| crystal | space group | system | functional | remark | result |
|---|---|---|---|---|---|
| CsNaTiO3 | Cmcm | Ti on Na's site, in the growth that favours it most | r2SCAN with HSE06 band edges | - | defect formation energy at the valence band maximum (q = +3) -8.93 eV; defect formation energy at the valence band maximum (q = +2) -5.83 eV; defect formation energy at the valence band maximum (q = +1) -1.97 eV; defect formation energy at the valence band maximum (q = 0) 2.37 eV; defect formation energy at the valence band maximum (q = -1) 7.11 eV |
| CdAsP | No. 24 | missing P atom (v_P), at the defect's most favorable μ limit | r2SCAN with HSE06 band edges | further charges may be stable | defect formation energy at the valence band maximum (q = +3) 1.48 eV; defect formation energy at the valence band maximum (q = +2) 0.92 eV; defect formation energy at the valence band maximum (q = +1) 0.54 eV; defect formation energy at the valence band maximum (q = -1) 2.68 eV |
| AgCuHgGeS₄ | No. 82 | missing S atom (v_S), at the defect's most favorable μ limit | r2SCAN with HSE06 band edges | further charges may be stable | defect formation energy at the valence band maximum (q = 0) 1.09 eV; defect formation energy at the valence band maximum (q = -1) 2.11 eV; defect formation energy at the valence band maximum (q = -2) 3.43 eV |
| Li₄UO₅ | No. 87 | missing U atom (v_U), at the defect's most favorable μ limit | r2SCAN with HSE06 band edges | - | defect formation energy at the valence band maximum (q = +1) 4.96 eV; defect formation energy at the valence band maximum (q = 0) 6.53 eV; defect formation energy at the valence band maximum (q = -1) 8.42 eV; defect formation energy at the valence band maximum (q = -2) 10.83 eV; defect formation energy at the valence band maximum (q = -3) 13.51 eV |
| NaBS₂ | No. 167 | missing Na atom (v_Na), at the defect's most favorable μ limit | r2SCAN with HSE06 band edges | further charges may be stable | defect formation energy at the valence band maximum (q = 0) 1.14 eV; defect formation energy at the valence band maximum (q = -1) 1.84 eV |
| Ca₂PtSnO₆ | No. 14 | substitutional Al impurity at the Sn site (Al_Sn), at the defect's most favorable μ limit | r2SCAN with HSE06 band edges | further charges may be stable | defect formation energy at the valence band maximum (q = -1) 1.77 eV |
| Ba₂SrAs₄ | No. 43 | missing As atom (v_As), 16b site (0.09, 0.33, 1.0), under growth conditions most favorable to the defect | r2SCAN+rVV10 with HSE06 band edges | further charges may be stable | defect formation energy at the valence band maximum (q = +2) 0.60 eV; defect formation energy at the valence band maximum (q = +1) 0.31 eV; defect formation energy at the valence band maximum (q = 0) 1.47 eV |
| Sr2BN2F | Pnma | O on N's site, site 4c at 0.32 0.25 0.73, in the growth that favours it most | r2SCAN with HSE06 band edges | further charges may be stable | defect formation energy at the valence band maximum (q = +1) -1.66 eV; defect formation energy at the valence band maximum (q = -1) 4.67 eV |